Computed values

[HSE06] PON [Cc]: calculated direct band gap = 6.64 eV, calculated band gap including spin-orbit coupling = 6.36 eV
[HSE06] monoclinic CsCrP2O2Se4S [C2, #5]: calculated direct band gap = 0.94 eV
[HSE06] tetragonal Ba2TeF2 [I4/mmm, #139]: calculated direct band gap = 3.20 eV, calculated band gap including spin-orbit coupling = 2.91 eV
[HSE06] MgZnScAlS5 [P21/m]: calculated direct band gap = 2.56 eV
[HSE06] monoclinic Sr2Ti6O11N2 [Cm, #8]: calculated direct band gap = 3.44 eV, calculated band gap including spin-orbit coupling = 3.16 eV
[DD-r2SCANH with spin-orbit coupling] rhombohedral LiBaB9O15 [R-3c, #167], structure relaxed at the r²SCAN level: calculated direct band gap = 9.90 eV
[HSE06] CaZnSbF [P4/nmm]: calculated direct band gap = 0.96 eV, calculated band gap including spin-orbit coupling = 0.73 eV, calculated smallest direct gap including spin–orbit coupling (SOC) = 0.73 eV
[HSE06] monoclinic SrPb(OH)2Br2 [Cm, #8]: calculated direct band gap = 4.22 eV, calculated band gap including spin-orbit coupling = 3.76 eV, calculated smallest direct gap including spin–orbit coupling (SOC) = 3.84 eV